Simulation summary

Q: What does the learned potential PET-MAD, at its own relaxed structure and not DFT's give for LaRhB (space group C2/c)?
A: The atomic volume predicted by a machine-learning interatomic potential is 17.97 Å³/atom, the formation energy predicted by a machine-learning potential is -0.596 eV per atom and the machine-learning force field (MLFF) energy above rival phases is 121 meV atom⁻¹.